At the r2SCAN+SOC level, valence-band holes in CaSnF6 (space group Fm-3m, No. 225) (remark: The holes are so heavy that they may hop rather than move in bands, which the calculation assumes) shows an absolute Seebeck coefficient S(T = 600 K) at doping level N = 1e+18 cm⁻³ of 878 uV/K, an absolute Seebeck coefficient S(T = 600 K) at doping level N = 1e+19 cm⁻³ of 680 uV/K, an absolute Seebeck coefficient S(T = 600 K) at doping level N = 1e+20 cm⁻³ of 482 uV/K and an absolute Seebeck coefficient S(T = 600 K) at doping level N = 1e+21 cm⁻³ of 282 uV/K.
At the HSE06+SOC level, valence-band holes in Zn2Sn2Sb3P (space group C2, No. 5) shows an absolute Seebeck coefficient S(T = 600 K) at doping level N = 1e+18 cm⁻³ of 448 uV/K, an absolute Seebeck coefficient S(T = 600 K) at doping level N = 1e+19 cm⁻³ of 269 uV/K and an absolute Seebeck coefficient S(T = 600 K) at doping level N = 1e+20 cm⁻³ of 132 uV/K.
According to HSE06+SOC, n-type conduction in ZrRh3B (space group Pm-3m, No. 221) has an absolute Seebeck coefficient S(T = 600 K) at doping level N = 1e+18 cm⁻³ of -12 uV/K, an absolute Seebeck coefficient S(T = 600 K) at doping level N = 1e+19 cm⁻³ of -14 uV/K, an absolute Seebeck coefficient S(T = 600 K) at doping level N = 1e+20 cm⁻³ of -29 uV/K and an absolute Seebeck coefficient S(T = 600 K) at doping level N = 1e+21 cm⁻³ of -35 uV/K.
At the HSE06+SOC level, n-type conduction in AgCdAlTe3 (space group Cm, No. 8) shows an absolute Seebeck coefficient S(T = 600 K) at doping level N = 1e+18 cm⁻³ of -353 uV/K, an absolute Seebeck coefficient S(T = 600 K) at doping level N = 1e+19 cm⁻³ of -182 uV/K and an absolute Seebeck coefficient S(T = 600 K) at doping level N = 1e+20 cm⁻³ of -123 uV/K.
At the r2SCAN+SOC level, valence-band holes in CaSc2S4 (space group Pnma, No. 62) shows an absolute Seebeck coefficient S(T = 600 K) at doping level N = 1e+18 cm⁻³ of 591 uV/K, an absolute Seebeck coefficient S(T = 600 K) at doping level N = 1e+19 cm⁻³ of 394 uV/K, an absolute Seebeck coefficient S(T = 600 K) at doping level N = 1e+20 cm⁻³ of 205 uV/K and an absolute Seebeck coefficient S(T = 600 K) at doping level N = 1e+21 cm⁻³ of 81 uV/K.
At the r2SCAN+SOC level, valence-band holes in NbO2F (space group Ima2, No. 46) shows an absolute Seebeck coefficient S(T = 600 K) at doping level N = 1e+18 cm⁻³ of 806 uV/K, an absolute Seebeck coefficient S(T = 600 K) at doping level N = 1e+19 cm⁻³ of 608 uV/K, an absolute Seebeck coefficient S(T = 600 K) at doping level N = 1e+20 cm⁻³ of 410 uV/K and an absolute Seebeck coefficient S(T = 600 K) at doping level N = 1e+21 cm⁻³ of 214 uV/K.
According to r2SCAN+SOC, n-type conduction in PbZrO3 (space group P4mm, No. 99) has an absolute Seebeck coefficient S(T = 600 K) at doping level N = 1e+18 cm⁻³ of -461 uV/K, an absolute Seebeck coefficient S(T = 600 K) at doping level N = 1e+19 cm⁻³ of -266 uV/K and an absolute Seebeck coefficient S(T = 600 K) at doping level N = 1e+20 cm⁻³ of -101 uV/K.
According to r2SCAN+SOC, electrons in SmMgIn (space group P-62m) (remark: The undoped crystal's own electrons and holes change the coefficient by 10 μV/K or more up to 10²¹ per cm³ at 300 K, up to 10²¹ at 600 K and up to 10²¹ at 900 K, and the second set's often at heavier doping and lower temperature too. Those values hang on the overlap, and on giving electrons and holes the same relaxation time. r2SCAN can close a real gap. In the DFT code and without spin-orbit coupling, HSE06 gives these bands no gap) has an absolute Seebeck coefficient S(T = 600 K) at doping level N = 1e+18 cm⁻³ of -26 uV/K, an absolute Seebeck coefficient S(T = 600 K) at doping level N = 1e+19 cm⁻³ of -26 uV/K, an absolute Seebeck coefficient S(T = 600 K) at doping level N = 1e+20 cm⁻³ of -28 uV/K and an absolute Seebeck coefficient S(T = 600 K) at doping level N = 1e+21 cm⁻³ of -40 uV/K.
At the HSE06+SOC level, electrons in YWN3 (space group C2/c) shows an absolute Seebeck coefficient S(T = 600 K) at doping level N = 1e+18 cm⁻³ of -746 uV/K, an absolute Seebeck coefficient S(T = 600 K) at doping level N = 1e+19 cm⁻³ of -548 uV/K, an absolute Seebeck coefficient S(T = 600 K) at doping level N = 1e+20 cm⁻³ of -350 uV/K and an absolute Seebeck coefficient S(T = 600 K) at doping level N = 1e+21 cm⁻³ of -158 uV/K.
At the HSE06+SOC level, n-type conduction in MgCdZn2Se4 (space group I-42m, No. 121) shows an absolute Seebeck coefficient S(T = 600 K) at doping level N = 1e+18 cm⁻³ of -346 uV/K, an absolute Seebeck coefficient S(T = 600 K) at doping level N = 1e+19 cm⁻³ of -163 uV/K and an absolute Seebeck coefficient S(T = 600 K) at doping level N = 1e+20 cm⁻³ of -49 uV/K.
According to HSE06+SOC, n-type conduction in spinel AgIn5S8 has an absolute Seebeck coefficient S(T = 600 K) at doping level N = 1e+18 cm⁻³ of -328 uV/K, an absolute Seebeck coefficient S(T = 600 K) at doping level N = 1e+19 cm⁻³ of -149 uV/K and an absolute Seebeck coefficient S(T = 600 K) at doping level N = 1e+20 cm⁻³ of -45 uV/K.
At the r2SCAN+SOC level, electrons in Ca2GaTaO6 (space group P21/c) shows an absolute Seebeck coefficient S(T = 600 K) at doping level N = 1e+18 cm⁻³ of -750 uV/K, an absolute Seebeck coefficient S(T = 600 K) at doping level N = 1e+19 cm⁻³ of -551 uV/K, an absolute Seebeck coefficient S(T = 600 K) at doping level N = 1e+20 cm⁻³ of -356 uV/K and an absolute Seebeck coefficient S(T = 600 K) at doping level N = 1e+21 cm⁻³ of -177 uV/K.
At the r2SCAN+SOC level, n-type conduction in orthorhombic SiAs2 shows an absolute Seebeck coefficient S(T = 600 K) at doping level N = 1e+18 cm⁻³ of -596 uV/K, an absolute Seebeck coefficient S(T = 600 K) at doping level N = 1e+19 cm⁻³ of -400 uV/K, an absolute Seebeck coefficient S(T = 600 K) at doping level N = 1e+20 cm⁻³ of -222 uV/K and an absolute Seebeck coefficient S(T = 600 K) at doping level N = 1e+21 cm⁻³ of -100 uV/K.
According to r2SCAN+SOC, electrons in RbCaAs (space group P4/nmm) has an absolute Seebeck coefficient S(T = 600 K) at doping level N = 1e+18 cm⁻³ of -414 uV/K, an absolute Seebeck coefficient S(T = 600 K) at doping level N = 1e+19 cm⁻³ of -223 uV/K and an absolute Seebeck coefficient S(T = 600 K) at doping level N = 1e+20 cm⁻³ of -80 uV/K.
According to HSE06+SOC, n-type conduction in Li3Ba2TaN4 (space group C2/c, No. 15) has an absolute Seebeck coefficient S(T = 600 K) at doping level N = 1e+18 cm⁻³ of -711 uV/K, an absolute Seebeck coefficient S(T = 600 K) at doping level N = 1e+19 cm⁻³ of -512 uV/K and an absolute Seebeck coefficient S(T = 600 K) at doping level N = 1e+20 cm⁻³ of -316 uV/K.
According to r2SCAN+SOC, n-type conduction in Sr2FeH6 (space group Fm-3m, No. 225) has an absolute Seebeck coefficient S(T = 600 K) at doping level N = 1e+18 cm⁻³ of -718 uV/K, an absolute Seebeck coefficient S(T = 600 K) at doping level N = 1e+19 cm⁻³ of -520 uV/K, an absolute Seebeck coefficient S(T = 600 K) at doping level N = 1e+20 cm⁻³ of -324 uV/K and an absolute Seebeck coefficient S(T = 600 K) at doping level N = 1e+21 cm⁻³ of -145 uV/K.